Simulation summary

[r²SCAN+U] Ba4Cr2MoO12W (R-3m, no. 166) (remark: has imaginary modes; without LO-TO splitting): highest zone-center phonon frequency = 799 cm-1
[r²SCAN+rVV10] Cs2TlCl3 (R-3c): energy above hull = 70 meV/atom, cohesive energy = 3.20 eV/atom, density = 4.24 g/cm³, formation energy with spin-orbit coupling = -1.866 eV/atom
[HSE] Ag2MgO4Si (I-4, no. 82), under 8 GPa pressure: change in volume = -6.285 %
[HSE] CaTa2O6 (Pm-3): theoretical least direct gap = 3.99 eV, theoretical band gap with spin-orbit coupling = 3.87 eV, theoretical least direct gap with spin-orbit coupling = 3.87 eV; vs experiment: CaTa2O6 (phase not stated): band gap 4.0 eV
[r²SCAN+U+rVV10 shifted to the HSE06 gap] Tl2MnGeCl6 (R-3): refractive index at 589 nm (across c) = 2.20, refractive index at 589 nm (along c) = 2.17
[r²SCAN] BiPd3 (I4/mmm, no. 139): permittivity at 633 nm (ε1) = -3.9, permittivity at 633 nm (ε2) = 23
[r²SCAN] Hf2MoPt (Fm-3m, no. 225): theoretical band gap with spin-orbit coupling = 0.00 eV
[r²SCAN] BaPd3Pt2 (P6/mmm, no. 191): colour CIELAB (L*) = 81, colour CIELAB (a*) = 2, colour CIELAB (b*) = 1, colour CIELAB (C*) = 2
[r²SCAN] Ag6Mg5Sc (Immm, no. 71): volume = 18.4 Å³/atom
[r²SCAN] PrNi2B2C (I4/mmm): nearest neighbours (B–C) = 1.50 Å, nearest neighbours (Ni–B) = 2.10 Å, nearest neighbours (Pr–C) = 2.63 Å
[r²SCAN+U] Sr2Ti6O13 (C2/m): elastic constant (C44) = 65.3 GPa, elastic constant (C55) = 50.8 GPa, elastic constant (C66) = 54.7 GPa, elastic constant (C15) = 7.2 GPa, elastic constant (C25) = 5.9 GPa, elastic constant (C35) = 23.6 GPa
[r²SCAN + spin-orbit coupling] Bi2CaSe4 (R-3m, no. 166), CB electrons (remark: The undoped crystal's own electrons and holes change the coefficient by 10 μV/K or more up to 10¹⁸ per cm³ at 600 K and up to 10¹⁹ at 900 K, and the second set's often at heavier doping and lower temperature too. Those values hang on the gap, and on giving electrons and holes the same relaxation time. r2SCAN usually makes a gap too narrow. HSE06 gives these bands a gap of 0.58 eV): highest power factor over relaxation time (with a coefficient of at least 100 microvolt per K, 600 K) = 4.9 ×10¹⁰ W/(m K² s)
[r²SCAN+rVV10] silicon titanium tellurium oxide glass (Si0.35Ti0.07Te0.58O2) (remark: a learned potential made the glass): Cahill-Pohl minimum thermal conductivity at 300 K = 0.71 W/(m K), Cahill-Pohl minimum thermal conductivity at high temperature = 0.76 W/(m K), longitudinal speed of sound = 3.79 km/s, transverse speed of sound = 2.23 km/s
[CCSD(T) embedded in RPA+] rock salt magnesium oxide, interstitial nitrogen diffusion, charge state +1, unpaired electrons: 2 (remark: this method missed its lab check): migration barrier (in all three dimensions) = 2.60 eV
[HSE] Ga2SSe (C2/c, no. 15): net magnetic moment = 0.00 μB/atom
[SevenNet-l3i5 (machine-learned potential)] Hg2Ga3AlIn2 (Immm) (remark: without LO-TO splitting): highest zone-center phonon frequency = 154 cm-1